## Ti6NbIn (space group Pm-3, no. 200)
r²SCAN results
T_N: 77 K
MFA critical temperature T_c: 205 K
Weiss temperature θ_W: 143 K
magnon bandwidth: 293 meV

## Mg4Au2Zn (space group R-3m, no. 166)
r²SCAN results
plasma frequency: 6.39 eV
Fermi velocity v_F (rms): 10.2 ×10⁵ m/s
λ × ρ_0: 13.0 ×10⁻¹⁶ Ω m²
minimum plasma frequency: 5.82 eV
maximum plasma frequency: 6.66 eV
ρλ product along the best axis: 12.2 ×10⁻¹⁶ Ω m²

## Sc6Ru5Ag (space group Immm, no. 71)
r²SCAN results
elastic tensor component C11: 214 GPa
elastic tensor component C12: 87.7 GPa
elastic tensor component C13: 118 GPa
elastic tensor component C22: 231 GPa
elastic tensor component C23: 92.8 GPa
elastic tensor component C33: 216 GPa

## Pt5AgGe (space group P4/mmm, no. 123)
r²SCAN results
E_form: -0.16 eV/atom

## Ba2FeSe3 (space group Pnma, no. 62)
r2SCAN+rVV10 results
ΔE_hull: 21 meV/atom
cohesion energy: 4.63 eV/atom
calculated density: 5.35 g/cc

## AgCuCd2F8 (space group P-1, no. 2)
r2SCAN+U results
volume: 12.9 Å³/atom

## Sr2Au6Ga3 (space group R-3c, no. 167)
r²SCAN results
E_form: -0.60 eV/atom

## Ac2Sc2Ge2C (space group I4/mmm)
r²SCAN results
E_form: -0.90 eV/atom

## HfSn2PtS8 (space group C2/m, no. 12)
r²SCAN results
wavenumber of the lowest-lying optical phonon at the Brillouin zone centre (negative if imaginary): -36.45 cm^-1

## EuMg5Bi2Sb2 (space group P-3m1, no. 164)
r2SCAN+rVV10 results
N(E_F): 0.056 per eV per atom

## Rh4CuIn5 (space group P4/m, no. 83)
r2SCAN+rVV10 results
E_form: -0.41 eV/atom

## InTi4N3 (space group P63/mmc, no. 194)
r²SCAN results
lowest intraband plasma frequency over all polarization directions: 1.64 eV
ħω_p (largest principal component): 1.90 eV
intraband plasma frequency for a-axis polarisation: 1.64 eV
unscreened plasma frequency along b: 1.64 eV
c-axis plasma energy ħω_p: 1.90 eV
√⟨v_F²⟩: 2.50 10⁵ m/s

## Ti3Co13 (space group P-6m2, no. 187), at 8 GPa
MACE-MPA-0 (machine-learned potential) results
volume: 11.1 Å³/atom

## BaCaF5 (space group Pmmm, no. 47)
r²SCAN results
net spin moment: 0.14 μB per atom

## AgCuIn2Te2Se2 (space group C2), electrons
HSE06 + SOC results
S at carrier concentration 1e+18 cm⁻³ and T = 300 K: -182 μV/K
S at carrier concentration 1e+19 cm⁻³ and T = 300 K: -60 μV/K

## Sr2CuSi2O7 (space group P-421m)
r2SCAN and HSE06 results
ν of the strongest IR band: 902 cm^-1
intensity of the strongest IR band: 2184 km/mol
total IR intensity: 7776 km/mol
highest infrared-active longitudinal optical mode frequency: 1070 cm^-1

## MgSnO3 (magnesium metastannate) (space group R3c, no. 161)
r2SCAN+rVV10 results
net spin moment: 0.00 μB per atom

## GaAl4N5 (space group I-4, no. 82)
optPBE-vdW results
directionally averaged hole effective mass (harmonic mean): 0.631 m_0

## SnPtO4 (space group Cmmm, no. 65), +1.5% biaxial strain in the (100) plane
r2SCAN+D3(BJ) results
remark: doubtful: the gap is so narrow that the bands may be crossed or inverted
computed E_g: 0.13 eV

## CuNiO2 (space group C2/m, no. 12)
r2SCAN+U results
distance between the nearest copper and oxygen atoms: 1.96 Å
distance between the nearest nickel and oxygen atoms: 2.06 Å

## BaTiV2O8 (space group P-3m1, no. 164)
r²SCAN results
electron density-of-states effective mass: 2.3 m_0
N_C (300 K): 8.8e+19 cm^-3
ΔE to next CB: 0.00 eV
m_h: 2.2 m_0
m_h* (DOS): 4.0 m_0
N_V (300 K): 2e+20 cm^-3

## MnFeSi2 (space group P21, no. 4)
r²SCAN results
largest local moment: 1.99 Bohr magnetons
volume magnetization μ_0M: 0.81 T
absolute spin polarisation at the Fermi level: 68 %

## potassium nitrate-IV
r²SCAN results
absolute value of eQV_zz/h at the nitrogen nucleus: 0.073 MHz
highest ν_NQR(N): 0.068 MHz

## Eu2Pt2In (space group C2/c)
r²SCAN results
N(E_F): 0.65 per eV per atom

## YCoNi (space group P-6m2)
r²SCAN results
CIELAB lightness L*: 81
redness (a*): -1
CIE b*: -2
C*: 2

## AgZn3 (space group P-6m2, no. 187)
r²SCAN results
product of resistivity and electron mean free path along the least favourable axis: 11.0 ×10⁻¹⁶ Ω m²

## FrCa(CO3)F (space group P-62m)
r²SCAN results
E_form: -2.58 eV/atom

## RbMgBO3 (space group P213, no. 198), neutral V_Mg, 24-atom cell
PBEsol results
total magnetization of the cell: 2 Bohr magnetons
largest atomic spin magnetic moment: 0.238 Bohr magnetons

## CeSeBr (space group P21/c, no. 14)
r2SCAN+rVV10 results
distance between the nearest cerium and selenium atoms: 2.94 Å
distance between the nearest cerium and bromine atoms: 3.05 Å

## HfCrSb4 (space group Cm, no. 8)
r²SCAN results
absolute value of the spin moment μ_S at the Cr site (SOC included): 3.37 Bohr magnetons

## SbAs3Te6 (space group P21/m, no. 11)
r2SCAN+rVV10 results
volume: 31.4 Å³/atom

## bilayer with MoSeS on top of PtSSe
r2SCAN+rVV10 with HSE06 band edges results
remark: this method failed a lab check: barrier for holes
valence band offset ΔE_v (positive if lower in MoSeS): 0.252 eV